Computed values

With DFT (r2SCAN), we obtain for tetragonal Ag₃SbS₄ (I4̄2m, tetragonal) (remark: signs depend on the cell's orientation) an e14 component of the piezoelectric stress tensor of -0.44 C m⁻² and an e36 component of the piezoelectric stress tensor of -0.24 C m⁻².